Simulation summary

Task: estimate the a learned potential result for non-crystalline Ge40Si19Te32.8S8.2 (at.%).
Answer: density 4.513 g/cm³, number density 34.458 atoms/nm³ and mean coordination 3.213

Q: What does r²SCAN+rVV10 give for Sr3MgO (Pm-3m, cubic)?
A: The unscreened plasma energy of free electrons is 3.08 eV, the lowest plasmon is 4.23 eV, the width of clear window above plasmon is 0.00 eV, the sunlight absorbed by an opaque piece is 53 %, the daylight through a 10 nm film is 48 % and the mean interband ε2 from 800 to 2500 nm is 12.

Task: estimate the GW (G0W0 from r²SCAN) result for stannite CuZn2GaSe4.
Answer: quasiparticle weight at valence top 0.72 and quasiparticle weight at conduction bottom 0.79

Q: What does r²SCAN give for La2PdGa7 (P4mm, tetragonal)?
A: The unscreened plasma energy of free electrons is 3.30 eV, the least unscreened plasma energy over polarisations is 2.38 eV, the lowest plasmon is 13.52 eV, the plasmonic quality −ε1/ε2 at 633 nm is 0.17, the sunlight absorbed by an opaque piece is 36 % and the daylight through a 10 nm film is 18 %.

Task: estimate the r²SCAN with HSE06 band edges result for F on S's site in Ag2BeSnS4 (I-4).
Answer: transition level above valence band (+1/0) 0.98 eV, transition level below conduction band (+1/0) 1.10 eV, transition level above valence band (0/-1) 1.04 eV and transition level below conduction band (0/-1) 1.04 eV

Task: estimate the HSE result for the BaSrCu2S2F2 (100) surface (P4mm, tetragonal) (terminated by SrCuSF over BaCuSF, from the bulk band edges).
Answer: surface electron affinity 1.4 eV

Task: estimate the HSE result for Gd on Ti's site in Al4TiO8 (C2/m) (remark: further charges may be stable; 4f levels left out).
Answer: transition level above valence band (0/-1) 1.01 eV and transition level below conduction band (0/-1) 3.17 eV

Q: What does HSE give for CsAgCdSe2 (I-4m2, tetragonal) (cell parameters taken from CsAgCdTe2)?
A: The computed smallest direct gap is 1.508 eV and the median energy of the optical transitions is 5.776 eV.

Task: estimate the r²SCAN+rVV10 result for ZnAl2TeSe3 (P1, triclinic).
Answer: bulk over shear modulus 1.70, longitudinal sound speed 4.19 km/s, transverse sound speed 2.41 km/s, mean sound speed 2.67 km/s, Debye temperature 270 K and minimum lattice thermal conductivity 0.58 W/(m K)

Task: estimate the r²SCAN+rVV10 result for Sb2S (P-3m1, trigonal).
Answer: colour CIELAB (L*) 79, colour CIELAB (a*) 0.00, colour CIELAB (b*) -2 and colour CIELAB (C*) 2

Task: estimate the r²SCAN+rVV10 result for Rb2AlBr5 (I4mm).
Answer: electron mass (in the ab plane) 0.45 m_e and electron mass (along c) 0.63 m_e

Task: estimate the HSE result for the (103) surface of BiOS (I4/mmm) (ending in O over S, from the bulk band edges).
Answer: surface electron affinity 4.3 eV

Q: What does r²SCAN give for ScTaRh2Bi2 (Pmn21, orthorhombic)?
A: The electrons per atom (filled shells, Bi 6s) is 1.6, the band centre from the valence band top (filled shells, Bi 6s) is -11.72 eV, the electrons per atom (filled shells, Bi 6p) is 3.6 and the band centre from the valence band top (filled shells, Bi 6p) is -3.50 eV.

Q: What does r²SCAN + spin-orbit coupling give for Zr2MnAu (P4/mmm, tetragonal)?
A: The spin magnetisation is 0.28 T.

Q: What does HSE give for LiSrAs (Pnma, orthorhombic)?
A: The computed least direct gap is 1.69 eV.

Task: estimate the HSE06 + spin-orbit coupling result for Ge/In0.25Al0.75As on Ge(110) (remark: this method failed a lab check: barrier for electrons).
Answer: electron barrier from the first layer into the second 0.014 eV